A free-standing 2D crystal of Sb3AsSe6 (P21/m) (2 ML) was studied in r2SCAN+D3(BJ), where its hole effective mass (harmonic mean over directions) equals 1.055 m_0.
Within PBEsol, Ag2Se (Pn-3m) is found to have a hole effective mass (harmonic mean over directions) of 0.707 m_0, an elastic tensor component C11 of 43.97 GPa, an elastic tensor component C12 of 44.55 GPa and an elastic tensor component C44 of -1.89 GPa. As measured, Ag2Se (P212121) has a hole mass of 0.54 m_e.
Within r2SCAN, RbScTe2 (R-3m) is found to have a hole effective mass (harmonic mean over directions) of 0.321 m_0.
ordered In0.8Al0.2P0.8As0.2 (I-4m2) was studied in r2SCAN, where its hole effective mass (harmonic mean over directions) equals 0.199 m_0, its G_VRH equals 35.72 GPa, its modulus of elasticity (Hill average) equals 91.60 GPa, its elastic tensor component C11 equals 126.3 GPa and its elastic tensor component C12 equals 30.59 GPa.
Within PBEsol, AgMgBO3 (P-1) (remark: doubtful) is found to have a hole effective mass (harmonic mean over directions) of 2.143 m_0.
Zn5HgSe3Te3 (P3m1) (1.5 GPa) was studied in PBEsol, where its hole effective mass (harmonic mean over directions) equals 0.159 m_0 and its median optical excitation energy equals 4.368 eV.
Within rev-vdW-DF2, Ca2GaSe4 (P21/c) (remark: doubtful) is found to have a hole effective mass (harmonic mean over directions) of 3.431 m_0.
Mg2ZnSe2Te (Cmc21) was studied in WC, where its hole effective mass (harmonic mean over directions) equals 0.429 m_0.
Within HLE16, Na2TlPO4 (I-42m) (remark: doubtful) is found to have a hole effective mass (harmonic mean over directions) of 1.286 m_0.
Lu2Cu2SrPbS6 (Amm2) was studied in r2SCAN (remark: doubtful), where its hole effective mass (harmonic mean over directions) equals 1.364 m_0.
CuAgGa2Br8 (C2) was studied in r2SCAN+D4 (remark: doubtful), where its hole effective mass (harmonic mean over directions) equals 3.419 m_0.
Within PBEsol, LuScC3N6 (Cm) is found to have a hole effective mass (harmonic mean over directions) of 1.228 m_0 and a median optical excitation energy of 6.081 eV.